Computed values

BSi2As (space group I-42d), biaxially strained by -0.5% in the (100) plane by r2SCAN meta-GGA (remark: without LO-TO splitting) → highest zone-center phonon 761 cm⁻¹
YPt3O6 (space group Cmmm) by r2SCAN meta-GGA → interband ε2 (0.5 eV) 0.20, interband ε2 (0.75 eV) 0.21, interband ε2 (1 eV) 0.91, interband ε2 (1.25 eV) 6.8, interband ε2 (1.5 eV) 4.3, interband ε2 (2 eV) 6.7
SrAl2O4 (space group C2), valence-band holes by r2SCAN + SOC (remark: The holes are so heavy that they may hop rather than move in bands, which the calculation assumes) → Seebeck coefficient at 900 K (doping 1e+18 per cm³) 881 μV/K, Seebeck coefficient at 900 K (doping 1e+19 per cm³) 682 μV/K, Seebeck coefficient at 900 K (doping 1e+20 per cm³) 484 μV/K, Seebeck coefficient at 900 K (doping 1e+21 per cm³) 286 μV/K
ordered Mg0.25Cd0.25Zn0.5Se (space group Amm2) by GW (G0W0@r2SCAN) → calculated band gap 2.46 eV
MnHf(AsO4)2 (space group I-4m2) by r2SCAN+U → electron density of states mass 0.44 m_e, effective density of conduction states at 300 K 7.2e+18 per cm³, distance to the next conduction band of its spin 0.93 eV, hole mass 7.7 m_e, hole density of states mass 7.3 m_e, effective density of valence states at 300 K 5e+20 per cm³
NbRhPtCu (space group I-4m2) by r2SCAN meta-GGA → formation energy -0.55 eV per atom
K2AcNb2O7 (space group I4/mmm) by r2SCAN meta-GGA → volume 14.8 Å³ per atom
CuV2Se4 (space group Pm) by r2SCAN meta-GGA → formation energy -0.78 eV per atom
NbPtGa (space group P-6m2) by r2SCAN meta-GGA → field gradient Vzz (Nb) -12.3 ×10²¹ V/m², field gradient's asymmetry (Nb) 0.00, quadrupole coupling size (Nb) 94.9 MHz, highest NQR line (Nb) 15.8 MHz, field gradient Vzz (Ga) 6.41 ×10²¹ V/m², field gradient's asymmetry (Ga) 0.00
amorphous Zn54Ge30W16 oxide by r2SCAN+rVV10 (remark: a learned potential made the glass; this method failed its lab check; its conductivities tend to be low) → Allen-Feldman thermal conductivity (600 K) 0.684 W/(m K)
YTi2Fe3 (space group P4/mmm) by DFT-LDA → density of states within about 0.2 eV of the Fermi level 0.746 states/eV per atom
IrP3O9 (space group Cc) by r2SCAN meta-GGA → bulk over shear modulus 1.59, longitudinal sound speed 5.16 km/s, transverse sound speed 3.02 km/s, mean sound speed 3.34 km/s, Debye temperature 434 K, minimum lattice thermal conductivity 1.2 W/(m K)
Ba6GaSb2 (space group P-62m) by r2SCAN+rVV10 → magnetic moment 0.09 μB per atom
Ba3Ir4Sn4 (space group I-43m) by r2SCAN meta-GGA → formation energy -0.55 eV per atom
Y3Mg2RhIr2In (space group Amm2) by r2SCAN meta-GGA → resistivity times mean free path along worst axis 23.1 ×10⁻¹⁶ Ω m²
KSr2USe5 (space group Immm) by r2SCAN+rVV10 → nearest neighbours (U–Se) 2.64 Å, nearest neighbours (Sr–Se) 3.03 Å, nearest neighbours (K–Se) 3.81 Å
AcAgTeSe (space group R-3m) by r2SCAN+rVV10 → distance to the next valence band 0.00 eV
TiNi2Zn3 (space group Fd-3m) by r2SCAN meta-GGA → shear modulus 46.7 GPa, Young's modulus 125 GPa, Poisson ratio 0.34, density 7.45 g/cm³, hydrostatic bulk modulus 128 GPa, universal anisotropy index 0.01
C8H12BiCu2I5N4 (space group P-1) by HSE06 hybrid DFT → calculated band gap 3.16 eV
Sc4InSnC2 (space group P-6m2) by r2SCAN meta-GGA → field gradient Vzz (C) 0.49 ×10²¹ V/m², field gradient's asymmetry (C) 0.00
OsSi2 (space group Cmce) by r2SCAN meta-GGA → hydrostatic bulk modulus 219 GPa
KSr(CO3)F (space group P-6m2) by r2SCAN meta-GGA (remark: signs depend on the cell's orientation) → Pockels coefficient (r22) -4.89 pm/V
(001)-oriented ThFe2Al10 surface (space group Cmcm), top layer ThAl4, then Al and, on the other side, top layer Al, then Al and Fe2Al2 by r2SCAN meta-GGA → mean surface energy 1.33 J/m², mean tensile surface stress averaged over directions 1.5 N/m
Ir3Ru (space group Imm2) by r2SCAN meta-GGA → density 20.02 g/cm³, mean distance to the nearest neighbour 2.686 Å, lattice constant a 2.726 Å, lattice constant b 8.735 Å, lattice constant c 4.722 Å, mean distance from Ru to its 12 nearest neighbours 2.708 Å
BaAgTeF (space group P4/nmm), electron transport by HSE06 + SOC → highest power factor over relaxation time (300 K) 2.9 ×10¹⁰ W/(m K² s), highest power factor over relaxation time (600 K) 12 ×10¹⁰ W/(m K² s), highest power factor over relaxation time (900 K) 30 ×10¹⁰ W/(m K² s)
largely disordered Al3Zr/HfO2 by r2SCAN meta-GGA (remark: a learned potential made the glass) → work function of the parted electrode 3.911 eV, unrelaxed work of separation 2.200 J/m²
BeGeAsP (space group Cc) by HSE06 + SOC → undoped conductivity over relaxation time (900 K) 0.0017 ×10¹⁸ per Ω m s
Fr3Sn2Br7 (space group I4/mmm) by r2SCAN+rVV10 → energy above hull 5 meV/atom, density 4.93 g/cm³, formation energy with spin-orbit coupling -1.436 eV/atom
Y3Si5 contact on AlGaAs2(001) by r2SCAN meta-GGA → interface energy -0.28 J/m²
Nb4GaC2 (space group P63/mmc), (0001) surface by r2SCAN meta-GGA → work function 4.65 eV
Sr4PdSe3 (space group Cmcm) by r2SCAN+rVV10 → formation energy -1.91 eV per atom
RuCuZn2 (space group P4/mmm) by r2SCAN meta-GGA → bulk modulus 174 GPa